DFT results

cubic Zr-Pt compound Zr3Pt [Pm-3n] by PBE -> net magnetic moment 0.00 μB/formula unit
monoclinic K3ZnW2O9 (potassium zinc tungsten oxide) [P21/c] by r2SCAN+U -> total magnetic moment 0.00 μB per formula unit
cubic Zr3MnO (zirconium manganese oxide) [Pm-3m] by AM05 (remark: another spin order may be lower) -> total moment μ_tot 2.72 μB per formula unit
rhombohedral Li6CuVF12 (lithium copper vanadium fluoride) [R-3] by r2SCAN (remark: another spin order may be lower) -> net magnetisation per formula unit 1.02 Bohr magnetons
ThCr2Si2-type PrNi2As2 [I4/mmm] by r2SCAN (remark: 4f moments left out) -> total spin moment 0.00 μB per formula unit
Zr11Ga5 [I422] by PBE -> magnetic moment 0.00 μB/formula unit
cubic Fe-Pb compound Fe3Pb [Fm-3m] by PBEsol (remark: another spin order may be lower) -> magnetic moment 6.93 μB per formula unit
orthorhombic ErP5O14 [Pnma] by r2SCAN (remark: 4f moments left out) -> total spin moment 0.00 μB/formula unit
rhombohedral SrHfF6 (strontium hafnium fluoride) [R-3m] by r2SCAN+rVV10 -> net magnetisation per formula unit 0.00 Bohr magnetons
monoclinic CNOF5 [Pm] by rev-vdW-DF2 -> net moment per formula unit 0.00 μB
orthorhombic Zr-Cr compound ZrCr2 [Cmcm] by r2SCAN -> net moment per formula unit 0.1 μB
cubic TlCoF6 (thallium cobalt fluoride) [Fm-3m] by r2SCAN+U -> total spin moment per formula unit 0.00 μB